First-principles data

## Pd4GeAs (space group Pnma)
r2SCAN meta-GGA results
E_above_hull: 0.0 meV/atom
cohesive energy Ec: 4.32 eV per atom
density of states at the Fermi energy: 0.33 per eV per atom
bare Sommerfeld coefficient: 4.68 mJ/(mol K²)
crystal density: 10.34 g/cm3

## La4Sb2AsP (space group P2/m)
r2SCAN+rVV10 results
E_above_hull: 24 meV/atom
cohesive energy Ec: 5.29 eV per atom
density of states at the Fermi energy: 0.06 per eV per atom
bare Sommerfeld coefficient: 1.12 mJ/(mol K²)
crystal density: 5.96 g/cm3
ΔEf with SOC: -1.653 eV per atom

## Cs6AuH4 (space group Cmcm)
r2SCAN+rVV10 results
E_above_hull: 44 meV/atom
cohesive energy Ec: 1.86 eV per atom
density of states at the Fermi energy: 0.39 per eV per atom
bare Sommerfeld coefficient: 10.1 mJ/(mol K²)
crystal density: 4.29 g/cm3
ΔEf with SOC: -0.230 eV per atom

## YV2Pd9 (space group P4/mmm)
r2SCAN meta-GGA results
E_above_hull: 15 meV/atom
cohesive energy Ec: 4.66 eV per atom
density of states at the Fermi energy: 0.49 per eV per atom
bare Sommerfeld coefficient: 13.8 mJ/(mol K²)
crystal density: 10.31 g/cm3

## La3AlGe2 (space group Pnma)
r2SCAN meta-GGA results
E_above_hull: 67 meV/atom
cohesive energy Ec: 4.66 eV per atom
density of states at the Fermi energy: 0.57 per eV per atom
bare Sommerfeld coefficient: 8.10 mJ/(mol K²)
crystal density: 5.89 g/cm3

## Ta2FeRu (space group Fm-3m)
r2SCAN meta-GGA results
E_above_hull: 41 meV/atom
cohesive energy Ec: 6.95 eV per atom
density of states at the Fermi energy: 0.53 per eV per atom
bare Sommerfeld coefficient: 5.00 mJ/(mol K²)
crystal density: 14.18 g/cm3
ΔEf with SOC: -0.242 eV per atom

## MoFe2B (space group Cmcm)
r2SCAN meta-GGA results
E_above_hull: 93 meV/atom
cohesive energy Ec: 5.48 eV per atom
density of states at the Fermi energy: 0.50 per eV per atom
bare Sommerfeld coefficient: 4.72 mJ/(mol K²)
crystal density: 8.48 g/cm3

## LaAmS3 (space group Pnma)
r2SCAN meta-GGA results
E_above_hull: 15 meV/atom
cohesive energy Ec: 5.27 eV per atom
density of states at the Fermi energy: 0.44 per eV per atom
bare Sommerfeld coefficient: 5.25 mJ/(mol K²)
crystal density: 6.60 g/cm3
ΔEf with SOC: -2.284 eV per atom

## K2TlCuF6 (space group Fm-3m)
r2SCAN meta-GGA results
E_above_hull: 95 meV/atom
cohesive energy Ec: 3.62 eV per atom
density of states at the Fermi energy: 0.04 per eV per atom
bare Sommerfeld coefficient: 1.0 mJ/(mol K²)
crystal density: 4.72 g/cm3
ΔEf with SOC: -2.311 eV per atom

## TiCo2Ga5 (space group I4/mmm)
r2SCAN meta-GGA results
E_above_hull: 46 meV/atom
cohesive energy Ec: 3.82 eV per atom
density of states at the Fermi energy: 0.47 per eV per atom
bare Sommerfeld coefficient: 8.80 mJ/(mol K²)
crystal density: 7.86 g/cm3

## CaIn(BO3)2 (space group R-3)
r2SCAN meta-GGA results
E_above_hull: 107 meV/atom
cohesive energy Ec: 5.81 eV per atom
density of states at the Fermi energy: 0.27 per eV per atom
bare Sommerfeld coefficient: 6.3 mJ/(mol K²)
crystal density: 3.92 g/cm3

## YSc2GeC (space group P4/mmm)
r2SCAN meta-GGA results
E_above_hull: 109 meV/atom
cohesive energy Ec: 5.50 eV per atom
density of states at the Fermi energy: 0.47 per eV per atom
bare Sommerfeld coefficient: 5.50 mJ/(mol K²)
crystal density: 4.58 g/cm3

## NbMnRh2 (space group P4/mmm)
r2SCAN meta-GGA results
E_above_hull: 0.0 meV/atom
cohesive energy Ec: 5.61 eV per atom
density of states at the Fermi energy: 0.53 per eV per atom
bare Sommerfeld coefficient: 5.04 mJ/(mol K²)
crystal density: 9.93 g/cm3

## Cu6AuIn (space group P-6m2)
r2SCAN meta-GGA results
E_above_hull: 51 meV/atom
cohesive energy Ec: 3.67 eV per atom
density of states at the Fermi energy: 0.25 per eV per atom
bare Sommerfeld coefficient: 4.72 mJ/(mol K²)
crystal density: 10.74 g/cm3
ΔEf with SOC: -0.025 eV per atom

## Ag3Au6Zn (space group P2_1/m)
r2SCAN meta-GGA results
E_above_hull: 7 meV/atom
cohesive energy Ec: 3.16 eV per atom
density of states at the Fermi energy: 0.28 per eV per atom
bare Sommerfeld coefficient: 6.7 mJ/(mol K²)
crystal density: 15.25 g/cm3
ΔEf with SOC: -0.101 eV per atom

## VNi2Zn (space group Fm-3m)
r2SCAN meta-GGA results
E_above_hull: 50 meV/atom
cohesive energy Ec: 4.04 eV per atom
density of states at the Fermi energy: 0.75 per eV per atom
bare Sommerfeld coefficient: 7.08 mJ/(mol K²)
crystal density: 8.28 g/cm3

## ScHf2NbCo8 (space group R3m)
r2SCAN meta-GGA results
E_above_hull: 43 meV/atom
cohesive energy Ec: 5.29 eV per atom
density of states at the Fermi energy: 0.70 per eV per atom
bare Sommerfeld coefficient: 19.8 mJ/(mol K²)
crystal density: 9.96 g/cm3
ΔEf with SOC: -0.206 eV per atom

## LaY2Ni4Ga2 (space group C2/m)
r2SCAN meta-GGA results
E_above_hull: 8 meV/atom
cohesive energy Ec: 4.59 eV per atom
density of states at the Fermi energy: 0.67 per eV per atom
bare Sommerfeld coefficient: 14.22 mJ/(mol K²)
crystal density: 6.97 g/cm3

## Ba4Ag3 (space group R-3m)
r2SCAN meta-GGA results
E_above_hull: 40 meV/atom
cohesive energy Ec: 2.58 eV per atom
density of states at the Fermi energy: 0.90 per eV per atom
bare Sommerfeld coefficient: 14.84 mJ/(mol K²)
crystal density: 5.34 g/cm3

## TiFeIrSn (space group F-43m)
r2SCAN meta-GGA results
E_above_hull: 106 meV/atom
cohesive energy Ec: 5.37 eV per atom
density of states at the Fermi energy: 0.33 per eV per atom
bare Sommerfeld coefficient: 3.16 mJ/(mol K²)
crystal density: 11.31 g/cm3
ΔEf with SOC: -0.430 eV per atom

## La2Ni9Al16 (space group Immm)
r2SCAN meta-GGA results
E_above_hull: 33 meV/atom
cohesive energy Ec: 4.58 eV per atom
density of states at the Fermi energy: 0.31 per eV per atom
bare Sommerfeld coefficient: 19.7 mJ/(mol K²)
crystal density: 5.12 g/cm3

## Y2NiPt3Si4 (space group P-4m2)
r2SCAN meta-GGA results
E_above_hull: 2 meV/atom
cohesive energy Ec: 5.95 eV per atom
density of states at the Fermi energy: 0.48 per eV per atom
bare Sommerfeld coefficient: 11.2 mJ/(mol K²)
crystal density: 9.31 g/cm3
ΔEf with SOC: -1.090 eV per atom

## EuCuO2 (space group R-3m)
r2SCAN meta-GGA results
E_above_hull: 0.0 meV/atom
cohesive energy Ec: 5.11 eV per atom
density of states at the Fermi energy: 0.29 per eV per atom
bare Sommerfeld coefficient: 2.76 mJ/(mol K²)
crystal density: 6.28 g/cm3

## Y4ZrP5 (space group I4/mmm)
r2SCAN meta-GGA results
E_above_hull: 26 meV/atom
cohesive energy Ec: 5.69 eV per atom
density of states at the Fermi energy: 0.18 per eV per atom
bare Sommerfeld coefficient: 4.3 mJ/(mol K²)
crystal density: 4.57 g/cm3